Calculated properties

ordered Sn0.6Ge0.2Si0.2 (No. 160)
functional: SevenNet-l3i5 (machine-learned potential)
formation energy: 0.09 eV/atom

C13H10N2O4 (No. 4)
functional: HSE06
computed least direct gap: 3.46 eV
computed band gap with spin-orbit coupling: 3.18 eV

C22H22MnN8O6S2 (No. 2)
functional: HSE06
computed band gap: 2.76 eV

Ba3Al2Si2 (No. 71)
functional: r²SCAN
formation energy: -0.46 eV/atom